First-principles data

According to GGA-PBEsol, CdZn2Te3 [Cmc2_1] has a unit cell volume (Z = 4) of 717.8 Å³.